DFT results

Compound & Symmetry & System & Functional & Remark & Result \\
\hline
SnGeO$_4$ & #65 & Ge$_{\mathrm{i}}$ & DD-RSH-CAM & further charges may be stable & E(+4/+2) - E$_{VBM}$ 3.05 eV; E$_{CBM}$ - E(+4/+2) 1.21 eV; E(+2/+1) - E$_{VBM}$ 4.19 eV; E$_{CBM}$ - E(+2/+1) 0.08 eV; E(+1/0) - E$_{VBM}$ 4.25 eV; E$_{CBM}$ - E(+1/0) 0.02 eV \\
Al$_2$Ca$_2$SiO$_7$ & #113 & - & r2SCAN meta-GGA & - & max. thickness-shear k² 3.6 %; highest e$_{31}$,f under substrate clamping 0.44 C/m2; maximum harvesting FOM (e$_{31}$,f)²/(ε_0ε_r) 2.4 GPa \\
AlBNP & #156 & at 20 GPa & DFT (PBEsol) & - & theoretical minimum direct band gap 1.596 eV \\
Re$_6$Cs$_4$Se$_{13}$ & #15 & - & r2SCAN+rVV10 & - & E above hull 0.0 meV atom⁻¹; cohesive energy (E$_{coh}$) 4.54 eV atom⁻¹; crystal density 6.94 g/cm3; formation energy with SOC -0.770 eV atom⁻¹ \\